Simulation summary

- triclinic Ga2Si2O7 (space group P-1), (010)-oriented surface: r2SCAN surface formation energy 0.5 J/m^2
- tetragonal ScZr4TiPb4 (space group P4/m): HSE06 enthalpy of formation -0.3 eV per atom
- triclinic Pd8SnAs2 (space group P-1), (100)-oriented surface, 8.9 Å slab: r2SCAN+D3(BJ)-ATM work function φ 4.8 eV
- In3NbS6 (space group P3m1): r2SCAN+rVV10 calculated band-gap energy 0.0 eV
- monoclinic KZrSe2F (space group P21/m): r2SCAN+rVV10 minimum zirconium–fluorine bond distance d_min 2.00 Å, minimum potassium–fluorine bond distance d_min 2.57 Å, minimum zirconium–selenium bond distance d_min 2.64 Å
- Ba4GdIr3O12 (space group C2/m): HSE06 calculated band-gap energy 0.9 eV
- tetragonal NiCo2Ga3 (space group P4/mmm): r2SCAN density of states within about 0.2 eV of the Fermi energy 0.449 states/eV per atom
- C24H28Co2 (space group P-1): r2SCAN+rVV10 E_above_hull 156 meV per atom, crystal binding energy relative to isolated atoms 4.83 eV per atom, D_calc 1.55 g/cm^3
- Fe3Sn7 (space group Im-3m), (100) surface: r2SCAN surface formation energy 0.6 J/m^2
- Ca12Au6Al (space group Im-3): r2SCAN average Bader charge of Ca 1.25 e, average Bader charge of Au -1.91 e, average Bader charge of Al -3.56 e
- tephroite (Mn2SiO4): r2SCAN+D4 (remark: in its own antiferromagnetic order) total magnetic moment per atom 0.0 Bohr magnetons per atom
- Sr3CaV4O12 (space group Cm): r2SCAN+U enthalpy of formation -2.9 eV per atom
- triclinic TlFe2AuBr8 (space group P-1): r2SCAN+U+rVV10 mh* (15° from c*) 2.2 m₀, effective mass of holes at 20° to the b-axis 2.9 m₀, effective mass of holes at 16° to the bc-plane normal 5.0 m₀
- rhombohedral Cs3K2AuBi2 (space group R-3m): r2SCAN+rVV10 shifted to the HSE06 gap calculated absorption onset relative to the band gap 0.53 eV, direct absorption onset at α = 10 μm⁻¹ 1.95 eV, direct-transition absorption coefficient α(589 nm) 22 per μm, ideal solar cell efficiency for a 0.5 μm thick absorber with direct absorption only 18.6 %
- rhombohedral Zn3Cr3O8 (space group R-3m): r2SCAN+U slope of ln(magnetic moment) vs. ln(volume) 0.31, bulk modulus (K) 193 GPa
- tetragonal TaFe5Al4 (space group P4/mmm): r2SCAN maximum sphere-projected spin moment 2.17 Bohr magnetons
- rhombohedral InCrF6 (space group R-3), (11-20)-oriented surface, F termination above F and F, from the bulk band edges: r2SCAN+U surface ionization potential (IP) 9.2 eV
- hexagonal Ag2HfF6 (space group P-62m), niobium substituting for hafnium (NbHf): r2SCAN with HSE06 band edges (remark: further charges may be stable) ZPL position for hole capture by a center of charge 0 3.16 eV, Franck-Condon shift dFC for capture of a hole by a center of charge 0 1.76 eV, ⟨ħω⟩ (h⁺ capture, initial q = 0) 33 meV, HR factor S, lower limit (h⁺ capture, charge state 0) 53.1
- La6Ge3SeS2 (space group C2/m): r2SCAN+rVV10 optical reflectivity R at 450 nm 33 %, optical reflectivity R at 550 nm 29 %, optical reflectivity R at 633 nm 32 %, optical reflectivity R at 650 nm 33 %
- tetragonal LaNiPdSb2 (space group P4/nmm), Sb-121 Moessbauer spectrometry: r2SCAN average Mössbauer isomer shift (IS) referenced to InSb 1.05 mm/s
- ZnGa2TeSe3 (space group P1): r2SCAN and r2SCAN+rVV10 ion-clamped dielectric constant 7.42, ionic contribution to the dielectric constant 2.94, refractive index 2.72, refractive index anisotropy (Δn) 0.060, below-gap reflectance 0.214, electronic polarisability 28.9 Å³ per formula unit
- triclinic BiMnVO5 (space group P-1), XPS Mn 2p3/2 signal: HSE06 EB referred to the valence-band maximum (VBM) 637.78 eV
- monoclinic Zn3V2Si4O14 (space group C2/c): r2SCAN+U per-atom electron population of the occupied Zn(3d) states 9.9, DOS-weighted average of E − E_VBM over occupied Zn 3d states -6.51 eV, per-atom electron population of the occupied V(3d) states 3.1, DOS-weighted average of E − E_VBM over occupied V 3d states -2.37 eV, per-atom electron population of the occupied Si(3p) states 0.9, DOS-weighted average of E − E_VBM over occupied Si 3p states -6.83 eV
- orthorhombic CaAg5Al7 (space group Imm2): r2SCAN plasma frequency ωp 4.79 eV, Fermi-surface rms average of vF 8.26 ×10⁵ m/s, resistivity–mean free path product (ρλ) 18.3 ×10⁻¹⁶ Ω m², ωp,min 4.49 eV, largest intraband plasma frequency 5.16 eV, product of resistivity and electron mean free path along the most favourable axis 16.1 ×10⁻¹⁶ Ω m²
- film of cubic Ar(111) on trigonal CaCd2Sb2(0001): r2SCAN+rVV10 work of interfacial separation 0.195 J/m^2, smallest cross-interface atomic separation 3.51 Å, interface dipole -0.286 eV
- tetragonal YScRh2 (space group P4/mmm): r2SCAN electronic density of states at the Fermi level N(EF) 0.35 per eV per atom
- CuGa5Te8 (space group P-42m): r2SCAN+rVV10 conduction-band effective mass parallel to the ab plane 0.39 m₀, electron effective mass along [001] 0.26 m₀
- TlInS2-III (space group P63/mmc): HSE06 calculated band-gap energy 1.0 eV; vs experiment: TlInS2 (C2/c): band gap 2.2 eV (indirect)
- monoclinic Hf3VS8 (space group C2/m): r2SCAN+rVV10 electronic density of states at the Fermi level N(EF) 0.072 per eV per atom
- triclinic C24H12I4N2 (space group P-1): r2SCAN+rVV10 shifted to the HSE06 gap calculated absorption onset relative to the band gap 0.27 eV, direct absorption onset at α = 10 μm⁻¹ 2.65 eV, direct-transition absorption coefficient α(589 nm) 0.58 per μm, ideal solar cell efficiency for a 0.5 μm thick absorber with direct absorption only 15.8 %
- trigonal AuIn2SnBi (space group P3m1): HISS density of states within about 0.2 eV of the Fermi energy 0.400 states/eV per atom
- Li2O (space group Fm-3m), O vacancy: r2SCAN with HSE06 band edges (remark: further charges may be stable) emission FWHM at 300 K for hole capture in charge state 0 0.68 eV